Simulation summary

wurtzite-stannite Cu2MgSiSe4, copper vacancy diffusion, ion charge: 1, path: the easiest that leads in all three directions / r²SCAN on a learned potential's paths / migration barrier in all three directions 1.03 eV